At the r2SCAN+U level, TiVF6 in R-3 shows a volume of the unit cell (hexagonal axes) of 332.2 Å³ and a number of atoms in the cell of 24.
At the SCAN level, FeTe in Fm-3m (remark: not the ground state; doubtful) shows a unit cell volume (8 atoms) of 166.0 Å³.
At the PBEsol+D3(BJ) level, Mg2SSe in I-42d shows a cell volume (16 atoms) of 376.8 Å³.
At the MACE-MPA-0 (machine-learned potential) level, Zr4C2TeSe in P-6m2 shows a conventional cell volume of 139.0 Å³ and a number of formula units Z of 1.
According to DFT-r2SCAN, Al2SbBi in P-4m2 has a volume of the conventional unit cell of 123.2 Å³ and a number of formula units Z of 1.
According to r2SCAN+D3(BJ), AsSbSeTe2 in R3m has a unit cell volume (hexagonal axes, 15 atoms) of 427.7 Å³.
According to DFT-r2SCAN, WTaSi2 in P-6m2 has a unit cell volume (Z = 1) of 61.57 Å³.
According to DFT-r2SCAN, Li4Sn3O8 in P4132 has a volume of the conventional unit cell of 648.6 Å³, a number of formula units Z of 4 and a volume per atom of 10.81 Å³.